Calculated properties

HSE06 + spin-orbit coupling gives holes in AgBiCr4O14 (I4) (remark: The holes are so heavy that they may hop rather than move in bands, which the calculation assumes) a thermopower at 600 K for a doping level of 1e+18 cm⁻³ of 784 μV/K, a thermopower at 600 K for a doping level of 1e+19 cm⁻³ of 586 μV/K, a thermopower at 600 K for a doping level of 1e+20 cm⁻³ of 387 μV/K and a thermopower at 600 K for a doping level of 1e+21 cm⁻³ of 183 μV/K.

r2SCAN + spin-orbit coupling predicts that electrons in the conduction band of D023 HfAl3 (remark: The undoped crystal's own electrons and holes change the coefficient by 10 μV/K or more up to 10²¹ per cm³ at 300 K, up to 10²¹ at 600 K and up to 10²¹ at 900 K, and the second set's often at heavier doping and lower temperature too. Those values, of which some even have their sign reversed, hang on the overlap, and on giving electrons and holes the same relaxation time) has a thermopower at 600 K for a doping level of 1e+20 cm⁻³ of 0 μV/K.

r2SCAN + spin-orbit coupling predicts that holes in RbAuTe (Pmma) (remark: The undoped crystal's own electrons and holes change the coefficient by 10 μV/K or more up to 10¹⁸ per cm³ at 900 K, and the second set's often at heavier doping and lower temperature too. Those values hang on the gap, and on giving electrons and holes the same relaxation time. r2SCAN usually makes a gap too narrow. HSE06 gives these bands a gap of 1.40 eV) has a thermopower at 600 K for a doping level of 1e+18 cm⁻³ of 625 μV/K, a thermopower at 600 K for a doping level of 1e+19 cm⁻³ of 427 μV/K, a thermopower at 600 K for a doping level of 1e+20 cm⁻³ of 233 μV/K and a thermopower at 600 K for a doping level of 1e+21 cm⁻³ of 57 μV/K.

HSE06 + spin-orbit coupling predicts that mobile holes (h⁺) in Pt5GaP (P4/mmm) has a thermopower at 600 K for a doping level of 1e+18 cm⁻³ of 2 μV/K, a thermopower at 600 K for a doping level of 1e+19 cm⁻³ of 2 μV/K, a thermopower at 600 K for a doping level of 1e+20 cm⁻³ of 3 μV/K and a thermopower at 600 K for a doping level of 1e+21 cm⁻³ of 9 μV/K.